Calculated properties

Compound & Symmetry & Method & Result \\
\hline
C6H10ClNO & C2/c & r2SCAN+rVV10 & number of 2p electrons per carbon atom in filled states 2.9; occupied C 2p band center relative to the valence band maximum -4.59 eV; number of 1s electrons per hydrogen atom in filled states 0.7; occupied H 1s band center relative to the valence band maximum -4.75 eV; number of 2p electrons per oxygen atom in filled states 4.7; occupied O 2p band center relative to the valence band maximum -2.58 eV \\
As$_{6}$Ba$_{3}$Ce$_{2}$Zr & C2/m, #12 & r2SCAN+rVV10 & number of 5p electrons per barium atom in filled states 6.0; occupied Ba 5p band center relative to the valence band maximum -12.91 eV; number of 5d electrons per cerium atom in filled states 2.2; number of 4f electrons per cerium atom in filled states 1.0; occupied Ce 4f band center relative to the valence band maximum -0.56 eV; number of 4d electrons per zirconium atom in filled states 2.7 \\
BiMnO$_{4}$ & Cmcm, #63 & r2SCAN+U & number of 6s electrons per bismuth atom in filled states 1.8; occupied Bi 6s band center relative to the valence band maximum -8.83 eV; number of 6p electrons per bismuth atom in filled states 1.2; occupied Bi 6p band center relative to the valence band maximum -4.71 eV; number of 3d electrons per manganese atom in filled states 4.8; occupied Mn 3d band center relative to the valence band maximum -4.66 eV \\
Cs$_{2}$NpO$_{2}$S$_{2}$ & C2/m, #12 & r2SCAN+rVV10 & number of 2p electrons per oxygen atom in filled states 4.3; occupied O 2p band center relative to the valence band maximum -3.49 eV; number of 3p electrons per sulfur atom in filled states 4.7; occupied S 3p band center relative to the valence band maximum -0.91 eV \\
CoPt & C2/m, #12 & r2SCAN & number of 3d electrons per cobalt atom in filled states 7.6; occupied Co 3d band center relative to the Fermi level -2.80 eV; number of 5d electrons per platinum atom in filled states 9.0; occupied Pt 5d band center relative to the Fermi level -3.95 eV \\
CsFeO$_{7}$P$_{2}$ & P2$_{1}$/c, #14 & r2SCAN+U & number of 5p electrons per cesium atom in filled states 6.0; occupied Cs 5p band center relative to the valence band maximum -5.72 eV; number of 3d electrons per iron atom in filled states 5.6; occupied Fe 3d band center relative to the valence band maximum -5.77 eV; number of 3p electrons per phosphorus atom in filled states 1.1; occupied P 3p band center relative to the valence band maximum -5.23 eV \\
CdF$_{8}$Na$_{2}$Tl & Pmmm, #47 & r2SCAN & number of 6s electrons per thallium atom in filled states 0.6; occupied Tl 6s band center relative to the Fermi level -4.60 eV; number of 6p electrons per thallium atom in filled states 0.5; occupied Tl 6p band center relative to the Fermi level -2.50 eV; number of 4d electrons per cadmium atom in filled states 9.9; occupied Cd 4d band center relative to the Fermi level -4.95 eV \\
ClKMoO$_{5}$P & P4/nmm, #129 & r2SCAN+U & number of 3p electrons per potassium atom in filled states 6.0; occupied K 3p band center relative to the valence band maximum -12.07 eV; number of 4d electrons per molybdenum atom in filled states 3.5; occupied Mo 4d band center relative to the valence band maximum -4.59 eV; number of 3p electrons per phosphorus atom in filled states 1.0; occupied P 3p band center relative to the valence band maximum -6.26 eV \\
CoHC5O4 & C2/m & r2SCAN & number of 3d electrons per cobalt atom in filled states 7.2; occupied Co 3d band center relative to the valence band maximum -2.17 eV; number of 1s electrons per hydrogen atom in filled states 0.7; occupied H 1s band center relative to the valence band maximum -6.60 eV; number of 2p electrons per carbon atom in filled states 2.2; occupied C 2p band center relative to the valence band maximum -6.05 eV \\
Al$_{5}$CaPd$_{3}$ & Cmcm, #63 & r2SCAN & number of 4d electrons per palladium atom in filled states 9.4; occupied Pd 4d band center relative to the Fermi level -4.01 eV; number of 3p electrons per aluminum atom in filled states 2.3; occupied Al 3p band center relative to the Fermi level -3.48 eV \\
Ca2Au2GaAl3 & Cm & r2SCAN & number of 3p electrons per aluminum atom in filled states 2.6; occupied Al 3p band center relative to the Fermi level -2.98 eV \\
IrO$_{6}$PuRb & C2/m, #12 & r2SCAN+U & number of 4p electrons per rubidium atom in filled states 6.0; occupied Rb 4p band center relative to the Fermi level -10.28 eV; number of 6d electrons per plutonium atom in filled states 1.5; occupied Pu 6d band center relative to the Fermi level -4.17 eV; number of 5f electrons per plutonium atom in filled states 4.8; occupied Pu 5f band center relative to the Fermi level -1.99 eV \\
NiO$_{6}$Se$_{2}$ & P2$_{1}$/c, #14 & r2SCAN+U & number of 3d electrons per nickel atom in filled states 8.0; occupied Ni 3d band center relative to the valence band maximum -3.78 eV; number of 4p electrons per selenium atom in filled states 2.0; occupied Se 4p band center relative to the valence band maximum -4.61 eV; number of 2p electrons per oxygen atom in filled states 4.8; occupied O 2p band center relative to the valence band maximum -2.79 eV \\
C$_{16}$H$_{10}$F$_{10}$KNO & P$\bar{1}$, #2 & r2SCAN+rVV10 & number of 2p electrons per nitrogen atom in filled states 3.7; occupied N 2p band center relative to the valence band maximum -3.61 eV; number of 1s electrons per hydrogen atom in filled states 0.7; occupied H 1s band center relative to the valence band maximum -5.89 eV; number of 2p electrons per fluorine atom in filled states 5.0; occupied F 2p band center relative to the valence band maximum -7.25 eV \\
Tl2PaCl6 & P21/c & r2SCAN+rVV10 & number of 6s electrons per thallium atom in filled states 2.0; occupied Tl 6s band center relative to the valence band maximum -5.21 eV; number of 6p electrons per thallium atom in filled states 0.6; number of 6d electrons per protactinium atom in filled states 2.2; number of 5f electrons per protactinium atom in filled states 1.8; occupied Pa 5f band center relative to the valence band maximum -1.66 eV \\
Ba$_{2}$GaNi$_{2}$ & R$\bar{3}$m, #166 & r2SCAN+rVV10 & number of 5p electrons per barium atom in filled states 6.0; occupied Ba 5p band center relative to the Fermi level -14.21 eV; number of 3d electrons per nickel atom in filled states 9.0; occupied Ni 3d band center relative to the Fermi level -1.76 eV; number of 4s electrons per gallium atom in filled states 1.4; occupied Ga 4s band center relative to the Fermi level -6.88 eV \\
Bi$_{5}$La$_{3}$Y & P6$_{3}$/mcm, #193 & r2SCAN+rVV10 & number of 5d electrons per lanthanum atom in filled states 2.0; number of 4f electrons per lanthanum atom in filled states 0.2; occupied La 4f band center relative to the Fermi level -1.11 eV; number of 4d electrons per yttrium atom in filled states 2.1; number of 6s electrons per bismuth atom in filled states 1.7; occupied Bi 6s band center relative to the Fermi level -10.51 eV \\
CoMnRbSe$_{3}$ & P2$_{1}$/m, #11 & r2SCAN & number of 4p electrons per rubidium atom in filled states 6.0; occupied Rb 4p band center relative to the Fermi level -11.68 eV; number of 3d electrons per cobalt atom in filled states 7.5; occupied Co 3d band center relative to the Fermi level -2.59 eV; number of 3d electrons per manganese atom in filled states 5.3; occupied Mn 3d band center relative to the Fermi level -3.43 eV \\
CMoTa & P3m1, #156 & r2SCAN & number of 5d electrons per tantalum atom in filled states 3.8; occupied Ta 5d band center relative to the Fermi level -3.46 eV; number of 4d electrons per molybdenum atom in filled states 5.1; occupied Mo 4d band center relative to the Fermi level -3.25 eV; number of 2p electrons per carbon atom in filled states 3.2; occupied C 2p band center relative to the Fermi level -5.42 eV \\
C$_{14}$H$_{16}$O$_{2}$ & P$\bar{1}$, #2 & r2SCAN+rVV10 & number of 2p electrons per carbon atom in filled states 2.8; occupied C 2p band center relative to the valence band maximum -4.44 eV; number of 1s electrons per hydrogen atom in filled states 0.7; occupied H 1s band center relative to the valence band maximum -5.06 eV; number of 2p electrons per oxygen atom in filled states 4.4; occupied O 2p band center relative to the valence band maximum -3.65 eV \\
Br$_{6}$GeRb$_{4}$ & R$\bar{3}$c, #167 & r2SCAN+rVV10 & number of 4p electrons per rubidium atom in filled states 6.0; occupied Rb 4p band center relative to the valence band maximum -9.83 eV; number of 4s electrons per germanium atom in filled states 1.9; occupied Ge 4s band center relative to the valence band maximum -5.93 eV; number of 4p electrons per germanium atom in filled states 1.6; number of 4p electrons per bromine atom in filled states 5.6 \\
CuLa$_{2}$O$_{6}$Pt & P2$_{1}$/m, #11 & r2SCAN+U & number of 5d electrons per lanthanum atom in filled states 1.1; occupied La 5d band center relative to the valence band maximum -3.37 eV; number of 4f electrons per lanthanum atom in filled states 0.2; occupied La 4f band center relative to the valence band maximum -2.36 eV; number of 3d electrons per copper atom in filled states 9.2; occupied Cu 3d band center relative to the valence band maximum -3.63 eV \\
GdIO$_{4}$W & C2/m, #12 & r2SCAN & number of 5d electrons per gadolinium atom in filled states 1.2; occupied Gd 5d band center relative to the valence band maximum -5.05 eV; number of 4f electrons per gadolinium atom in filled states 7.1; occupied Gd 4f band center relative to the valence band maximum -5.38 eV; number of 5d electrons per tungsten atom in filled states 3.1; occupied W 5d band center relative to the valence band maximum -6.73 eV \\
AuGaPd$_{4}$ & Cmmm, #65 & r2SCAN & number of 4d electrons per palladium atom in filled states 9.4; occupied Pd 4d band center relative to the Fermi level -2.49 eV; number of 5d electrons per gold atom in filled states 9.6; occupied Au 5d band center relative to the Fermi level -4.51 eV; number of 4s electrons per gallium atom in filled states 1.2; occupied Ga 4s band center relative to the Fermi level -6.81 eV \\